First-principles data

When a-Ta₀.₈₈Sc₀.₁₂O₂.₃₈ is calculated with r2SCAN+rVV10 (remark: a learned potential made the glass; this method failed its lab check; its conductivities tend to be low), the Allen-Feldman thermal conductivity (100 K) is 0.365 W/(m K), the Allen-Feldman thermal conductivity (150 K) is 0.492 W/(m K), the Allen-Feldman thermal conductivity (200 K) is 0.583 W/(m K), the Allen-Feldman thermal conductivity (250 K) is 0.650 W/(m K), the Allen-Feldman thermal conductivity (400 K) is 0.764 W/(m K) and the Allen-Feldman thermal conductivity (500 K) is 0.802 W/(m K).
When TaGaPtTe₅ [Cm] is calculated with r2SCAN+rVV10, the density is 8.13 g/cm³, the energy above competing phases is 52 meV/atom, the cohesive energy is 4.13 eV/atom and the states at Fermi level is 0.27 per eV per atom.
When CdRh₂Th [P4/mmm] is calculated with r2SCAN, the permittivity at 633 nm (ε1) is 14 and the permittivity at 633 nm (ε2) is 26.
We ran r2SCAN on AlNaGe₂O₆ [C2/c] and found that its volume is 13 Å³/atom.
When Ag4I3Br [I-42m] is calculated with HSE06, the computed least direct gap is 2.44 eV, the computed band gap with spin-orbit coupling is 2.21 eV and the computed least direct gap with spin-orbit coupling is 2.21 eV.
When the (102̄) surface plane of Ni₅OF₈ [P1̄] (slab: large) is calculated with the study of adsorption in HSE06+D4 (starting from r2SCAN's structures), the adsorption energy of CO by HSE06+D4 is -1.03 eV.
When the (100) surface plane of CoRh₂Sb [I4/mmm] (film 3.9 angstroms in thickness) is calculated with PBEsol+SOC, the density of states within about 0.2 eV of the Fermi level is 1.539 states/eV per atom, the largest spin moment on one atom is 1.823 μB and the largest orbital moment on one atom, in size is 0.101 μB.
We ran PET-OMat-S (machine-learned potential) on Al₃InSb₄ [P3m1] ((112̄0) in-plane biaxial strain of +1%) and found that its energy relative to the unstrained cell is 1.754 meV/atom and its mean in-plane stress, positive in tension is 0.881 GPa.